First-principles data

formula & symmetry & theory & μ$_{spin}$(Cr) [μB] \\
\hline
CrO$_{6}$Sc$_{3}$ & R$\bar{3}$ & DFT-LDA & 2.29 \\